{"formula": "Bi4PdRh3Sr2", "sg": "P-4m2", "xc": "r2SCAN+rVV10", "states at the Fermi level per eV per atom of its element (Sr 4d)": 0.40, "states at the Fermi level per eV per atom of its element (Rh 4d)": 0.75, "states at the Fermi level per eV per atom of its element (Pd 4d)": 0.30, "states at the Fermi level per eV per atom of its element (Bi 6s)": 0.053, "states at the Fermi level per eV per atom of its element (Bi 6p)": 0.47}
{"formula": "GaNbZr", "sg": "I4/mmm", "xc": "PBEsol+DMFT at 600 K with a fixed double counting", "magnetic ions' share of the states at the poorer edge of the gap by DMFT, taken as 0 if there is no gap or a wide band sets it [%]": 0.00}
{"formula": "PuLi2GeSe4", "sg": "P2/m", "xc": "r²SCAN", "mean electron mass [electron masses]": 8.50}
{"formula": "Al12Rh4Eu3", "sg": "P63/mmc", "xc": "r²SCAN", "colour CIELAB (L*)": 74, "colour CIELAB (a*)": 0.00, "colour CIELAB (b*)": -4, "colour CIELAB (C*)": 4}
{"formula": "ScCuSb2S5", "sg": "Cmc21", "xc": "r2SCAN + SOC", "remark": "The undoped crystal's own electrons and holes change the coefficient by 10 μV/K or more up to 10¹⁸ per cm³ at 900 K, and the second set's often at heavier doping and lower temperature too. Those values hang on the gap, and on giving electrons and holes the same relaxation time. r2SCAN usually makes a gap too narrow. HSE06 gives these bands a gap of 1.53 eV", "undoped Seebeck coefficient (a, 600 K) [μV/K]": -330, "undoped Seebeck coefficient (a, 900 K) [μV/K]": -264, "undoped Seebeck coefficient (b, 600 K) [μV/K]": -898, "undoped Seebeck coefficient (b, 900 K) [μV/K]": -650, "undoped Seebeck coefficient (c, 600 K) [μV/K]": -71, "undoped Seebeck coefficient (c, 900 K) [μV/K]": -49}
{"formula": "Ni3Zn2SbO8", "sg": "R-3m", "case": "(10-11) surface", "xc": "r²SCAN", "work function [eV]": 4.3}
{"formula": "Ge", "sg": "P43212", "case": "(102) surface", "xc": "r²SCAN", "remark": "may be polar", "surface energy [J/m²]": 0.9, "measured": "Ge (Fd-3m): surface energy 1.06 J/m² ({111} implied)"}
{"formula": "amorphous Ge29As22Se27S22", "xc": "r2SCAN+rVV10", "remark": "a learned potential made the glass", "harmonic heat capacity (100 K) [J/(g K)]": 0.233, "harmonic heat capacity (150 K) [J/(g K)]": 0.291, "harmonic heat capacity (200 K) [J/(g K)]": 0.322, "harmonic heat capacity (250 K) [J/(g K)]": 0.340, "harmonic heat capacity (300 K) [J/(g K)]": 0.350, "harmonic heat capacity (400 K) [J/(g K)]": 0.362}